With r2SCAN, we obtain for SrHgSn(101̄0) surface in #186 (a half-occupied layer of Sr termination above HgSn) a WF of 2.34 eV.
Calculations on BaCuGe₃(100) surface in #107 (6.8 Å slab) with r2SCAN yield a WF of 3.69 eV.
With PBEsol, we obtain for FrCrSe₂(112̄0) surface in #160 (7.7 Å slab) a WF of 2.15 eV.
With r2SCAN, we obtain for the (11-20) surface of NiTe in R3m (20.7 Å film) a WF of 4.71 eV.
With r2SCAN, we obtain for La₂C₂Se(101) surface in #15 a WF of 2.49 eV.
With HSE06, we obtain for the (10-10) surface of La2Fe3 in P-3m1 (7.0 Å film) (remark: doubtful) a WF of 3.06 eV.
Calculations on ZrCu₆Ga₆(100) surface in #71 with r2SCAN yield a WF of 4.47 eV.
Calculations on the (101) surface of LaPtGe in I41md (ending in half a plane of La over Pt) with r2SCAN yield a WF of 3.38 eV.